First-principles data

[r²SCAN+rVV10] trigonal Mo4 Ta3 W2 in P-3m1: mass density = 14.74 g/cm^3, decomposition energy ΔEd (compound minus competing phases) = 31 meV/atom, cohesion energy = 7.45 eV atom⁻¹, density of states at the Fermi level = 0.40 per eV per atom
[PBEsol+DMFT] hexagonal Fe2 Ga2 S5 in P63/mmc, two-dimensional (2D) nanosheet, 1-layer-thick film (remark: not the ground state): theoretical band-gap energy = 0.00 eV
[r²SCAN with HSE06 band edges] monoclinic Ga1 Li1 O6 Si2 in C2/c, antisite silicon on the gallium sublattice (SiGa), Δμ at the growth limit of lowest defect ΔHf (remark: further charges may be stable; The perfect crystal gains by a distortion that a defect or a carrier set off in another calculation, so it is probably unstable at 0 K, and these numbers are for the undistorted form): defect formation energy with EF halfway between the VBM and CBM = 0.47 eV
[r2SCAN] rhombohedral Au1 Mg2 Pd4 Sb1 in R-3m: V/N = 16.4 A^3/atom
[G0W0@r²SCAN] tetragonal Sb1 Sn5 Te4 in I4/mmm: inelastic lifetime τ of 2 eV electrons in the G0W0 approximation = 15.0 fs, inelastic mean free path of electrons at 2 eV from one-shot GW = 18.9 nm, inelastic mean free path of electrons at 5 eV from one-shot GW = 2.3 nm, inelastic lifetime τ of 2 eV holes in the G0W0 approximation = 11.4 fs, G0W0 hole inelastic mean free path at 2 eV = 8.1 nm
[r2SCAN] Zr2TiCu in P4/mmm: density of states at the Fermi level = 0.66 per eV per atom
[r²SCAN+D4] trigonal Ag1 Au2 Sr1 Zn2 in P-3m1, (11-20) surface plane, film thickness 8.9 Å: theoretical band-gap energy = 0.00 eV
[r2SCAN] rhombohedral C3 O1 S4 Y8 in R-3m: width of the hyperbolic region = 0.00 eV, average interband contribution to Im(ε) in the 800–2500 nm range = 1.2
[TM] orthorhombic Cd2 La1 Rh1 in Cmcm, under uniaxial strain of +3% in the [010] direction, other dimensions fixed: electronic DOS in a window of about ±0.2 eV centered on the Fermi energy = 0.573 states/eV per atom
[PBEsol] rhombohedral Ga1 In4 P2 Sb3 in R3m: min. optical phonon freq. at Γ (imag. as negative) = 26.53 1/cm
[r2SCAN] Sr4Hf3O10 in I4/mmm: electron DOS effective mass = 0.87 m_e, effective density of states for electrons at T = 300 K = 2e+19 cm^-3, CB1–CB2 separation = 0.07 eV, hole effective mass = 2.5 m_e, hole density-of-states effective mass = 3.5 m_e, effective density of states in the valence band at 300 K = 1.6e+20 cm^-3
[r2SCAN] hexagonal Cu3 Ga2 Sr1 in P6/mmm: lightness (L*) = 81, a* (CIELAB colour) = 2, b* = 1, metric chroma C*ab = 3
[r2SCAN] cubic Au4 Ba1 Sr3 in Im-3m: interband imaginary permittivity ε″ at 0.5 eV = 35, interband imaginary permittivity ε″ at 0.75 eV = 11, interband imaginary permittivity ε″ at 1 eV = 6.5, interband imaginary permittivity ε″ at 1.25 eV = 6.0, interband imaginary permittivity ε″ at 1.5 eV = 5.1, interband imaginary permittivity ε″ at 2 eV = 5.7
[r²SCAN+rVV10] Lu3PtAl3Ge2 in P-62m: modulus of elasticity in shear = 69 GPa, Young modulus = 171 GPa
[HSE06 + SOC] hexagonal As1 Lu1 Pd1 in P-62m, p-type conduction: Seebeck coefficient α for a doping density of 1e+18/cm³ at 900 K = 0 uV/K, Seebeck coefficient α for a doping density of 1e+19/cm³ at 900 K = 1 uV/K, Seebeck coefficient α for a doping density of 1e+20/cm³ at 900 K = 8 uV/K, Seebeck coefficient α for a doping density of 1e+21/cm³ at 900 K = 49 uV/K
[HSE06 + SOC] orthorhombic As1 Ca1 Mg1 P1 Sr1 in Cmc21, p-type conduction: Seebeck coefficient α for a doping density of 1e+18/cm³ at 300 K = 439 uV/K, Seebeck coefficient α for a doping density of 1e+19/cm³ at 300 K = 248 uV/K, Seebeck coefficient α for a doping density of 1e+20/cm³ at 300 K = 104 uV/K, Seebeck coefficient α for a doping density of 1e+21/cm³ at 300 K = 40 uV/K